DFT results

BEEF-vdW run on AlGaYb [No. 186] finished: ρ_calc = 7.04 g/cm³, total DOS at the Fermi energy = 0.43 per eV per atom
GGA-PBE run on NiCoMn2Sb2 [No. 115] finished: ρ_calc = 7.78 g/cm³, energy above the convex hull of competing phases = 10 meV per atom, E_coh per atom = 3.96 eV atom⁻¹, total DOS at the Fermi energy = 0.39 per eV per atom
GGA-PBEsol run on Rh2CoGe [I4/mmm] finished: ρ_calc = 10.91 g/cm³, total DOS at the Fermi energy = 1.03 per eV per atom
GGA-PBE run on Hf2Tl3Rb2F13 [No. 12] finished: ρ_calc = 5.82 g/cm³, energy above the convex hull of competing phases = 3 meV per atom, E_coh per atom = 4.80 eV atom⁻¹
r2SCAN+rVV10 run on Y3Ca [No. 221] finished: ρ_calc = 3.61 g/cm³, E_coh per atom = 3.67 eV atom⁻¹, total DOS at the Fermi energy = 0.82 per eV per atom
r²SCAN run on Fe2TaLiH6 [No. 225] finished: ρ_calc = 7.31 g/cm³, E_coh per atom = 3.30 eV atom⁻¹
r2SCAN+rVV10 run on AlPdKBr6 [No. 2] finished: ρ_calc = 3.63 g/cm³, E_coh per atom = 3.13 eV atom⁻¹
GGA-PBE run on SnCuF6 [No. 2] finished: ρ_calc = 4.19 g/cm³, energy above the convex hull of competing phases = -44 meV per atom, E_coh per atom = 3.79 eV atom⁻¹
r2SCAN+rVV10 run on ThCa2Br6 [No. 11] finished: ρ_calc = 4.57 g/cm³, energy above the convex hull of competing phases = 43 meV per atom, E_coh per atom = 4.23 eV atom⁻¹
r²SCAN run on Heusler SnTiRu2 [No. 225] finished: ρ_calc = 10.02 g/cm³, E_coh per atom = 5.78 eV atom⁻¹
r²SCAN run on Sc4NiPt [P21/m] finished: ρ_calc = 6.15 g/cm³, energy above the convex hull of competing phases = 4 meV per atom, E_coh per atom = 5.10 eV atom⁻¹, total DOS at the Fermi energy = 0.98 per eV per atom
r2SCAN+U run on CeTl2NaF6 [No. 225] finished: ρ_calc = 6.24 g/cm³, energy above the convex hull of competing phases = 85 meV per atom
r²SCAN run on CuLi4TeO6 [No. 12] finished: ρ_calc = 4.39 g/cm³, E_coh per atom = 4.18 eV atom⁻¹
GGA-PBEsol run on AuOsLu2 [No. 225] finished: ρ_calc = 15.90 g/cm³, total DOS at the Fermi energy = 0.49 per eV per atom
GGA-PBE run on Ca2TaN3 [Cc] finished: ρ_calc = 6.02 g/cm³, energy above the convex hull of competing phases = 17 meV per atom, E_coh per atom = 5.88 eV atom⁻¹
GGA-PBE run on Cr3P3N8 [No. 166] finished: ρ_calc = 4.94 g/cm³, energy above the convex hull of competing phases = 64 meV per atom, E_coh per atom = 4.95 eV atom⁻¹, total DOS at the Fermi energy = 0.02 per eV per atom
GGA-PBEsol run on Hg2SrNa [No. 225] finished: ρ_calc = 7.74 g/cm³, total DOS at the Fermi energy = 0.84 per eV per atom
r2SCAN+rVV10 run on Tl8Si3Te4Se6 [No. 5] finished: ρ_calc = 6.78 g/cm³, energy above the convex hull of competing phases = 38 meV per atom, E_coh per atom = 3.24 eV atom⁻¹
r²SCAN run on MoSi2-type Zr2Pd [I4/mmm] finished: ρ_calc = 7.99 g/cm³, energy above the convex hull of competing phases = -37 meV per atom, E_coh per atom = 5.65 eV atom⁻¹, total DOS at the Fermi energy = 0.61 per eV per atom; vs observed: Zr2Pd (amorphous): density 7.84 g/cm³ (melt-spun metallic glass, nominal composition)
GGA-PBE run on CoSi3P3 [No. 8] finished: ρ_calc = 3.57 g/cm³, energy above the convex hull of competing phases = 13 meV per atom, E_coh per atom = 4.49 eV atom⁻¹
r²SCAN run on La4C [No. 162] finished: ρ_calc = 5.79 g/cm³, E_coh per atom = 4.73 eV atom⁻¹
r²SCAN run on OsMnHf2 [No. 225] finished: ρ_calc = 15.18 g/cm³, E_coh per atom = 6.40 eV atom⁻¹
GGA-PBEsol run on BiCaF6 [No. 84] finished: ρ_calc = 5.47 g/cm³, total DOS at the Fermi energy = 0.29 per eV per atom
vdW-DF3-opt2 run on Mo2NbTl3S6 [No. 189] finished: ρ_calc = 7.05 g/cm³, energy above the convex hull of competing phases = -13 meV per atom, total DOS at the Fermi energy = 0.17 per eV per atom